AgBiBr4 in P2/m was studied in r²SCAN+rVV10, where its Ag-site Vzz equals 6.47 ×10²¹ V/m², its EFG asymmetry parameter η at the Ag site equals 0.20, its Bi-site Vzz equals -20.6 ×10²¹ V/m², its EFG asymmetry parameter η at the Bi site equals 0.25, its Bi NQCC (absolute value) equals 210 MHz and its highest Bi NQR frequency equals 34.8 MHz. Within vdW-DF, MgGaScSe2Te2 in C2 is found to have a calculated Eg of 0.87 eV. Within DFT (r2SCAN), the (130) surface of Ti3CuN in Cmcm is found to have a surface energy of 2.07 J m⁻². Within DFT (r2SCAN), Na5Pr4Ge4O16F in I-4 is found to have an electron effective mass m* of 0.48 m_e. Within DFT (r2SCAN), the (1 0 1) facet of UPtGe in Imm2 (2 Ge termination above 2 Pt) is found to have a work function Φ of 5.07 eV. CaNiO2 in Pmmn was studied in r²SCAN+U, where its ρ equals 4.61 g/cc. Within r²SCAN+rVV10, P63mc AlN(10-10) on Pnma SrCaSi(100) is found to have a work of separation W_sep of 1.69 J m⁻², a shortest film–substrate distance of 2.38 angstrom and an interface dipole (ID) of 1.26 eV. Within DFT (r2SCAN), Fe2IrPt8 in C2/m is found to have an absolute local spin moment on Fe including SOC of 3.45 μB, an absolute local spin moment on Ir including SOC of 0.27 μB and a net spin moment with SOC of 8.97 μB per formula unit. Experimentally, SrCO3 (Pnma) has a formation enthalpy of -1220.1 kJ/mol (298 K). Within DFT (r2SCAN), SrCO3 in P2_1/m is found to have a ΔHf of -2.45 eV/atom. Within DFT (r2SCAN), LaAg2Zn2 in I4/mmm is found to have an imaginary part of the interband dielectric function at 0.5 eV of 106, an imaginary part of the interband dielectric function at 0.75 eV of 53, an imaginary part of the interband dielectric function at 1 eV of 36, an imaginary part of the interband dielectric function at 1.25 eV of 22, an imaginary part of the interband dielectric function at 1.5 eV of 17 and an imaginary part of the interband dielectric function at 2 eV of 12. Within DFT (r2SCAN), Pd8Al2Te in C2/m (remark: metallic, and in good metals electrons carry most of the heat) is found to have a Pugh's ductility index (B/G) of 3.92, a vl of 4.24 km/s, a speed of sound (transverse waves) of 1.85 km/s, a mean sound velocity vm of 2.09 km/s, a T_Debye of 248 K and a theoretical minimum κL of 0.70 W/m-K. Y4N2Te2Se in C2/m was studied in DFT (r2SCAN) (remark: elastically unstable), where its single-crystal elastic constant C44 equals -9.4 GPa, its single-crystal elastic constant C55 equals 17.3 GPa, its single-crystal elastic constant C66 equals 48.2 GPa, its single-crystal elastic constant C15 equals -16.4 GPa, its single-crystal elastic constant C25 equals -16.4 GPa and its single-crystal elastic constant C35 equals -4.2 GPa. Within r²SCAN+D3(BJ), InGaTe3 in Cmc2_1 (uniaxially strained by +4.5% along [100]) is found to have a lowest ω_opt(Γ) (< 0 if imaginary) of 24.43 1/cm. Ba2Ag3ZnAl4 in P-4m2 was studied in DFT (r2SCAN), where its bandwidth of hyperbolic dispersion equals 0.00 eV and its interband ε2 averaged over 800–2500 nm equals 32. Ti2Pd2Au3 in C2/m was studied in DFT (r2SCAN), where its L* equals 79, its colour parameter a* equals -1, its b* coordinate in CIELAB colour space equals 3 and its C* equals 3. Within revM11, ordered K0.5Na0.5TlI2 in P2/m (uniaxially strained by +1.5% along [100]) is found to have a calculated Eg of 7.67 eV. Sr7NbSi2N9 in P2_1/m was studied in hybrid DFT (HSE06), where its calculated smallest direct band-gap energy Eg,dir equals 2.70 eV and its calculated fundamental gap including spin–orbit effects equals 2.70 eV. A neutral calcium-site vacancy (VCa) in BaCaZnSe3 in Cmcm (supercell size: 36 atoms, reference: pure elements) was studied in DFT (r2SCAN), where its energy of formation equals 7.05 eV. Ca2ZrSi4O12 in P2_1/m was studied in DFT (r2SCAN), where its Pugh's ductility index (B/G) equals 1.92, its vl equals 7.13 km/s, its speed of sound (transverse waves) equals 3.95 km/s, its mean sound velocity vm equals 4.40 km/s, its T_Debye equals 551 K and its theoretical minimum κL equals 1.5 W/m-K. Within DFT (LDA), TiRuAl in Amm2 is found to have an electronic density of states near the Fermi level (within about 0.4 eV) of 1.044 states/eV per atom. A magnesium antisite on the gallium site (MgGa) in Mg2GaPN4 in Pmn2_1 was studied in r²SCAN with HSE06 band edges (remark: further charges may be stable), where its (0/-1) thermodynamic transition level above the valence band edge equals 0.85 eV and its (0/-1) thermodynamic transition level below the conduction band edge equals 3.19 eV. Y2CuGe4 in Amm2 was studied in DFT (r2SCAN), where its Cu-site Vzz equals 0.39 ×10²¹ V/m², its EFG asymmetry parameter η at the Cu site equals 0.06, its Cu NQCC (absolute value) equals 2.05 MHz and its highest Cu NQR frequency equals 1.03 MHz. Fm-3m Pt(110) grown on Fm-3m Mg2Si(111) was studied in r²SCAN+rVV10, where its shortest film–substrate distance equals 2.34 angstrom and its interface dipole (ID) equals 2.32 eV. A cadmium-site vacancy (VCd) in CdInPSe in R3m (at the chemical potential limit most favorable to the defect) was studied in r²SCAN+rVV10 with HSE06 band edges (remark: further charges may be stable), where its charge-state +2 formation energy (EF at the VB maximum) equals 2.45 eV, its charge-state +1 formation energy (EF at the VB maximum) equals 2.53 eV, its charge-state 0 formation energy (EF at the VB maximum) equals 2.66 eV, its charge-state -1 formation energy (EF at the VB maximum) equals 2.66 eV and its charge-state -2 formation energy (EF at the VB maximum) equals 3.60 eV. MgZrNiZn in F-43m was studied in DFT (r2SCAN), where its plasma frequency ωp equals 3.33 eV, its root-mean-square Fermi velocity equals 3.71 ×10⁵ m/s and its ρλ equals 18.1 ×10⁻¹⁶ Ω m². Ca2IrPdZn in Imm2 was studied in DFT (r2SCAN), where its plasma frequency equals 4.3 eV, its rms Fermi velocity equals 0.64 ×10⁶ m/s, its spin-summed density of states at the Fermi energy equals 0.36 per eV per atom, its electron-phonon interaction constant λel-ph equals 0.23, its electron–phonon transport coupling constant λtr equals 0.22 and its phonon energy at 50% of the integrated transport EPC strength λtr equals 12 meV. Within DFT (r2SCAN), mawsonite (Cu6Fe2SnS8) (T/K = 300) is found to have a lattice thermal conductivity of 4.2 W/m-K, a κ_lat without phonon-isotope scattering of 4.3 W/m-K, a polycrystalline lattice thermal conductivity (100 nm grain size) of 2.0 W/m-K, a phonon thermal diffusivity of 2.0 mm²/s, a constant-volume heat capacity of 2.10 MJ/(m³ K) and an anharmonic linewidth/frequency (heat-capacity-weighted, %) of 3.6. Ba2AuF6 in Cmce was studied in r²SCAN shifted to the HSE06 gap, where its direct optical absorption onset E_onset at 1 μm⁻¹ equals 4.23 eV, its calculated offset of the absorption onset above the band gap equals 1.55 eV, its direct optical absorption onset E_onset at 10 μm⁻¹ equals 4.34 eV, its α_direct at λ = 589 nm equals 0.00 per μm and its ideal solar cell efficiency η (thickness L = 0.5 μm, direct absorption) equals 0.0 %. Within DFT (r2SCAN), Ca3AgIn in Cmcm is found to have a DOS(EF) of 0.66 per eV per atom. Within MACE-MPA-0 (machine-learned potential), MoSiGe in P3_212 is found to have a lowest ω_opt(Γ) (< 0 if imaginary) of 127.8 1/cm. Within r²SCAN+rVV10, BaSnP in P4/nmm is found to have a single-crystal elastic constant C11 of 58.6 GPa, a single-crystal elastic constant C12 of 45.4 GPa, a single-crystal elastic constant C13 of 9.0 GPa, a single-crystal elastic constant C33 of 120 GPa, a single-crystal elastic constant C44 of 6.6 GPa and a single-crystal elastic constant C66 of 41.0 GPa. Ti3Pt in P6_3/mmc was studied in hybrid DFT (HSE06), where its ΔHf equals -0.54 eV/atom.